Simulation summary

formula, space group, theory, unit cell volume [Å³], number of formula units Z, volume per atom [Å³]
HgZnTe2, P63mc, MACE-MPA-0+D3(BJ) (machine-learned potential), 254.3, 2, 31.79